With WC, we obtain for BiCaS2Br in C2/m, #12 ((010)-plane biaxial strain: +1%) a mean atomic volume of 26.9 Å³/atom. Calculations on LaCoRhSi2 in I-4m2 with r2SCAN meta-GGA yield a mean La Bader volume of 20.2 Å³, a mean Co Bader volume of 14.0 Å³, a mean Rh Bader volume of 19.6 Å³ and a mean Si Bader volume of 15.8 Å³. With r2SCAN meta-GGA, we obtain for ScOF in P21/c (at 300 K) a median phonon MFP for thermal transport of 8.9 nm, a median group velocity of heat-carrying phonons of 3.2 km/s and a median lifetime of heat-carrying phonons of 3.0 ps. Calculations on AuY2B2 in Cmmm, #65 with r2SCAN meta-GGA yield a free-carrier plasma energy without interband screening of 5.51 eV, a smallest principal Drude plasma energy ħω_p of 4.36 eV, a lowest plasmon excitation energy of 14.70 eV, a plasmonic FOM (−Re ε/Im ε) at 633 nm of 0.51, an αs (opaque sample) of 40 % and a visible transmittance T_vis at a film thickness of 10 nm of 50 %.